Calculated properties

ScZrFe3Ge in P63mc, No. 186, double counting: fixed, bands: pbesol, kelvin: 600 | PBEsol+DMFT at 600 K with a fixed double counting, paramagnetic | paramagnetic DMFT band gap 0.0 eV | DMFT mass renormalization 2.76 | DMFT electronic specific heat coefficient per formula unit 124.5 mJ/(mol K²) | maximum persistent local magnetic moment along one axis in the paramagnetic state (DMFT) 1.16 Bohr magnetons | maximum instantaneous local moment along a single axis (DMFT) 2.07 Bohr magnetons